Simulation summary

According to r2SCAN, Al8Cu3Ni (Pm-3m, no. 221) has a shear modulus of 59 GPa and a Young's modulus of 150 GPa. At the r2SCAN+rVV10 level, Pb2SbF (R-3m, no. 166) shows a shear modulus of 20 GPa and a Young's modulus of 53 GPa. At the r2SCAN level, Pa2Si2O9 (Pmmn, no. 59) shows a shear modulus of 54 GPa and a Young's modulus of 139 GPa. At the r2SCAN level, Sn4IrLi (I4/mcm, no. 140) shows a shear modulus of 56.5 GPa, a Young's modulus of 137 GPa, a Poisson ratio of 0.21, a density of 8.96 g/cm³, a hydrostatic bulk modulus of 80.0 GPa and a universal anisotropy index of 0.19. At the r2SCAN+rVV10 level, ordered Hf0.5Ti0.5C (R-3m, no. 166) shows a shear modulus of 192 GPa and a Young's modulus of 460 GPa. According to r2SCAN, Hf3SiO8 (P-43m, no. 215) has a shear modulus of 99.0 GPa, a Young's modulus of 263 GPa, a Poisson ratio of 0.33, a density of 9.20 g/cm³, a hydrostatic bulk modulus of 253 GPa and a universal anisotropy index of 0.12. At the r2SCAN+U+rVV10 level, MnCoO4 (Pmc21, no. 26) shows a shear modulus of 47.0 GPa, a Young's modulus of 117 GPa, a Poisson ratio of 0.25, a density of 4.84 g/cm³, a hydrostatic bulk modulus of 45.0 GPa and a universal anisotropy index of 11. According to r2SCAN, IrHo (Pm-3m, no. 221) has a shear modulus of 47 GPa. According to r2SCAN, Ta3S4 (C2/m) has a shear modulus of 72.4 GPa, a Young's modulus of 182 GPa, a Poisson ratio of 0.25, a density of 9.13 g/cm³, a hydrostatic bulk modulus of 121 GPa and a universal anisotropy index of 0.50. According to r2SCAN, CuRu6Ta5 (Immm, no. 71) has a shear modulus of 85 GPa and a Young's modulus of 231 GPa. At the r2SCAN+U level, BaCoS2O8 (P-1, no. 2) shows a shear modulus of 27.9 GPa, a Young's modulus of 71.2 GPa, a Poisson ratio of 0.28, a density of 3.85 g/cm³, a hydrostatic bulk modulus of 45.3 GPa and a universal anisotropy index of 1.1. At the r2SCAN level, TiPtO4 (I41md, no. 109) shows a shear modulus of 87.9 GPa, a Young's modulus of 236 GPa, a Poisson ratio of 0.34, a density of 7.94 g/cm³, a hydrostatic bulk modulus of 244 GPa and a universal anisotropy index of 3.4.